Computed values

With DFT (r2SCAN), we obtain for ScBa₂TaO₆ in Amm2, No. 38 a unit cell volume of 282.5 Å³ and a number of formula units Z of 2.
With r2SCAN+rVV10, we obtain for SbSe₂ in P-3m1, No. 164 a unit cell volume (Z = 1) of 79.62 Å³.
With DFT-PBEsol, we obtain for ZrPtSi in P4/nmm, No. 129 a unit cell volume (6 atoms) of 115.1 Å³.
Calculations on Be₄CdSe₂Te₃ in R3m, No. 160 with PET-OMat-S (machine-learned potential) yield a unit cell volume (hexagonal axes, 30 atoms) of 687.2 Å³.
Calculations on SrSO₂ in Aea2, No. 41 with LAK yield a unit cell volume (Z = 4) of 266.3 Å³.
With DFT (r2SCAN), we obtain for cubic perovskite RbTaO₃ a unit cell volume (5 atoms) of 65.58 Å³.
Calculations on Rb₄Ge(P₂Se₆)₂ in Pca2₁, No. 29 with revPBE+D3 yield a unit cell volume of 2420 Å³, a number of atoms in the cell of 84 and a volume per atom of 28.81 Å³.
Calculations on KAgO in I4/mmm, No. 139 with PBE+D3(BJ) yield a unit cell volume (Z = 8) of 527.1 Å³.
With DFT (r2SCAN), we obtain for W₂NiB₂ in P4/mbm, No. 127 a unit cell volume (Z = 2) of 103.1 Å³.
Calculations on WC-type VN with PET-MAD-S 1.6 (machine-learned potential) yield a unit cell volume (Z = 1) of 17.09 Å³.
With GFN1-xTB (tight binding), we obtain for rocksalt PbTe a unit cell volume (8 atoms) of 240.8 Å³.
Calculations on Sr₂Ag₃AuAl₆ in P-6m2, No. 187 with MS-PBEl yield a unit cell volume (Z = 1) of 243.4 Å³ and a volume per atom of 20.28 Å³.
Calculations on Y₂PtPdBi₂ in R3m, No. 160 with RPBE yield a unit cell volume (hexagonal axes, Z = 3) of 468.6 Å³ and a volume per atom of 26.04 Å³.
With r2SCAN+rVV10, we obtain for Rb₂Pt₃S₄ in Fmmm, No. 69 a unit cell volume of 878.8 Å³, a number of atoms in the cell of 36 and a volume per atom of 24.41 Å³.
With SevenNet-0 (machine-learned potential), we obtain for V₂CrFe in Fm-3m, No. 225 a unit cell volume of 191.7 Å³ and a number of atoms in the cell of 16.
With DFT (r2SCAN), we obtain for Li3Mn8Ga5 in Pm-3m a unit cell volume (16 atoms) of 232.0 Å³.
With MACE-MPA-0 (machine-learned potential), we obtain for Ti₂FeIr₂NiAl₂ in P-4m2, No. 115 a unit cell volume (8 atoms) of 109.0 Å³.
With r2SCAN+U+rVV10, we obtain for Rb₃VCl₇ in P4/mbm, No. 127 a unit cell volume (Z = 2) of 630.1 Å³.
Calculations on Li2GeO3 in Cmc21 with revPBE+D3 yield a unit cell volume of 253.0 Å³ and a number of formula units Z of 4.
Calculations on Cr₂MnCo₅ in I4/mmm, No. 139 with DFT (r2SCAN) yield a unit cell volume of 189.3 Å³ and a number of atoms in the cell of 16.
With DFT-PBE, we obtain for Y2Fe12P7 in P-3 a unit cell volume of 254.5 Å³ and a number of atoms in the cell of 21.
With DFT (r2SCAN), we obtain for Ba₃PaPu₂O₉ in C2/m, No. 12 a unit cell volume of 519.9 Å³ and a number of atoms in the cell of 30.
Calculations on RbNi(CO₃)₂ in C2/c, No. 15 with r2SCAN+U yield a unit cell volume (40 atoms) of 503.6 Å³.
Calculations on PtGe₂ in Pnnm, No. 58 with CHGNet 0.3.0 (machine-learned potential) yield a unit cell volume (6 atoms) of 110.2 Å³.
With DFT-PBE, we obtain for BaSrBi₅Sb in P4/mmm, No. 123 a unit cell volume (8 atoms) of 266.1 Å³.
Calculations on CaZn₁₀Ga₂ in Fmmm, No. 69 with DFT (r2SCAN) yield a unit cell volume of 821.6 Å³ and a number of atoms in the cell of 52.
With DFT-PBEsol, we obtain for ZnSiO3 in Cm a unit cell volume (20 atoms) of 199.0 Å³.
Calculations on Hg₂Zn₆S₇Se in P3m1, No. 156 with Stillinger-Weber (force field) yield a unit cell volume of 342.7 Å³, a number of formula units Z of 1 and a volume per atom of 21.42 Å³.
With DFT-PBEsol, we obtain for InBiSe₄ in P2/c, No. 13 a unit cell volume (12 atoms) of 354.4 Å³.
With vdW-DF, we obtain for ZrClI3 in P63mc a unit cell volume of 484.1 Å³, a number of formula units Z of 2 and a volume per atom of 48.41 Å³.
Calculations on OsHBr₄Cl₂ in P-1, No. 2 with HSE06+D3 yield a unit cell volume of 227.9 Å³ and a number of formula units Z of 1.
Calculations on rocksalt LiBr in Fm-3m, No. 225 with rSCAN yield a unit cell volume of 165.3 Å³, a number of formula units Z of 4 and a volume per atom of 20.66 Å³.